Simulation summary

Calculations on KCrSnO₄ (Pm) with r2SCAN+U yield a mean Bader basin volume V_Bader of K of 19.4 Å³, a mean Bader basin volume V_Bader of Cr of 8.1 Å³, a mean Bader basin volume V_Bader of Sn of 10.3 Å³ and a mean Bader basin volume V_Bader of O of 15.0 Å³.